First-principles data

1. BaCdGe (space group #194): r2SCAN spectral width of the hyperbolic region 0.00 eV, CIE 1976 a,b chroma 9, L* 73, CIE a* 5, b* component in CIE L*a*b* color space 8, total solar absorptance of a smooth, flat surface 53 %
2. GaLiMg₂S₄ (space group #121): r2SCAN density 2.45 g/cm^3, energy above the lowest-energy combination of other phases 21 meV per atom, atomization energy per atom 3.87 eV per atom